orthorhombic intermetallic Zr2CrMnCo2 (space group #63), biaxially strained by -3% in the (100) plane by PBEsol+DMFT → electronic heat capacity coefficient 34.794 mJ/(mol K²)
monoclinic Ba5SrSb4 (barium strontium antimonide) (space group #12) by r2SCAN+rVV10 → ΔE_hull 78 meV per atom, atomization energy per atom 3.64 eV/atom, electronic density of states at the Fermi level N(E_F) 0.04 per eV per atom, band value of the electronic specific heat coefficient 1.0 mJ/(mol K²), density ρ 4.84 g/cc, formation enthalpy with spin-orbit coupling -1.217 eV/atom